Calculated properties

Task: estimate the r2SCAN result for Rh4Be5 (P-31m).
Answer: conventional cell volume (Z = 2) 186.5 Å³ and volume per atom 10.36 Å³

Q: What does r2SCAN give for monoclinic InZn2Ag6 (C2/c, monoclinic)?
A: The conventional cell volume is 619.2 Å³ and the number of formula units Z is 4.

Q: What does r²SCAN+rVV10 give for orthorhombic AcTl2SbS4 (Imma, orthorhombic)?
A: The conventional cell volume (Z = 4) is 894.4 Å³.

Q: What does HSEsol give for orthorhombic TiAg2SrSe4 (I222, orthorhombic)?
A: The conventional cell volume (16 atoms) is 401.0 Å³.

Task: estimate the PBEsol result for trigonal MgCd5S5Se (P31m, trigonal).
Answer: conventional cell volume 298.6 Å³, number of atoms in the cell 12 and volume per atom 24.88 Å³

Q: What does LDA give for tetragonal Sn5OS4 (I4/mmm, tetragonal)?
A: The conventional cell volume (20 atoms) is 431.6 Å³.

Q: What does PBE give for hexagonal AlBaGe (P-6m2, hexagonal)?
A: The conventional cell volume (3 atoms) is 86.07 Å³ and the volume per atom is 28.69 Å³.

Task: estimate the PBEsol result for monoclinic Bi2Ag2KCs3 (Pm, monoclinic).
Answer: conventional cell volume 320.0 Å³ and number of formula units Z 1

Task: estimate the r2SCAN result for orthorhombic Zn3Sr2O5 (Immm, orthorhombic).
Answer: conventional cell volume 258.2 Å³, number of atoms in the cell 20 and volume per atom 12.91 Å³

Task: estimate the r²SCAN+rVV10 result for orthorhombic VCuCs2S4 (Fddd, orthorhombic).
Answer: conventional cell volume (Z = 8) 1828 Å³

Task: estimate the MACE-MPA-0 (machine-learned potential) result for TiGeSi2O8 (C2).
Answer: conventional cell volume (24 atoms) 400.9 Å³

Task: estimate the BLYP result for YBCO-124 (Ba2YCu4O8).
Answer: conventional cell volume 434.7 Å³ and number of atoms in the cell 30

Q: What does r²SCAN+U give for triclinic NbCoF6 (P-1, triclinic)?
A: The conventional cell volume is 203.4 Å³ and the number of formula units Z is 2.

Q: What does r2SCAN give for anti-NiAs-type NbN?
A: The conventional cell volume (4 atoms) is 42.56 Å³.

Q: What does r2SCAN give for rhombohedral Pt6LaB2 (R-3m, rhombohedral)?
A: The conventional cell volume (hexagonal axes, Z = 3) is 425.8 Å³.

Task: estimate the PBEsol result for Au4Sn2Se3STe2 (P1).
Answer: conventional cell volume 321.9 Å³ and number of formula units Z 1

Task: estimate the r2SCAN result for rhombohedral ordered ScZr0.8Ti0.2CoNiAs2 (R3m, rhombohedral).
Answer: conventional cell volume (hexagonal axes) 1447 Å³ and number of atoms in the cell 90

Q: What does HISS give for tetragonal Al2AgSc3 (P4/mmm, tetragonal) (remark: doubtful: it relaxed to a cell whose proportions differ from the given one's by over 8%)?
A: The conventional cell volume (Z = 1) is 117.7 Å³ and the volume per atom is 19.61 Å³.

Task: estimate the r2SCAN result for rhombohedral GaRh2Sc4 (R-3m, rhombohedral).
Answer: conventional cell volume (hexagonal axes) 401.4 Å³ and number of formula units Z 3

Task: estimate the r2SCAN result for monoclinic MnCa5O6 (C2/m, monoclinic).
Answer: conventional cell volume 318.0 Å³ and number of atoms in the cell 24

Task: estimate the LDA result for bcc Ta.
Answer: conventional cell volume (2 atoms) 34.62 Å³

Task: estimate the PBEsol result for tetragonal Hg2AuBSe4 (I-4, tetragonal).
Answer: conventional cell volume (Z = 2) 374.5 Å³

Task: estimate the LAK result for CaBe2N2 (I4/mcm).
Answer: conventional cell volume 212.0 Å³, number of atoms in the cell 20 and volume per atom 10.60 Å³

Q: What does PET-OMat-S (machine-learned potential) give for orthorhombic In4Au (Ccce, orthorhombic)?
A: The conventional cell volume is 521.0 Å³, the number of formula units Z is 4 and the volume per atom is 26.05 Å³.